Computed values

According to PET-MAD-S 1.6 (machine-learned potential), GeSi2N4 [R3m] has a cell volume V (hexagonal axes, Z = 6) of 367.2 Å³ and a volume per atom of 8.744 Å³. According to PET-OMat-S (machine-learned potential), CoCu3 [Pmmm] has a cell volume V of 46.32 Å³ and a number of atoms in the cell of 4. At the r2SCAN+U level, Li₄FeSi₂O₇ [Cc] shows a cell volume V of 567.8 Å³ and a number of atoms in the cell of 56. At the MACE-MPA-0 (machine-learned potential) level, VHf₂MoC₄ [Pmmm] shows a cell volume V (8 atoms) of 89.32 Å³. According to PBE, HfO₂ [C2/m] has a cell volume V (Z = 8) of 351.6 Å³. At the r2SCAN level, Rb₃BaMg₂F₉ [P-3m1] shows a cell volume V (Z = 1) of 249.0 Å³. At the LDA level, Al₃GaS₄F₄ [P3m1] shows a cell volume V of 215.0 Å³ and a number of atoms in the cell of 12. At the vdW-DF-C09 level, Sr₂STe [P4/mmm] shows a cell volume V of 126.3 Å³, a number of formula units Z of 1 and a volume per atom of 31.58 Å³.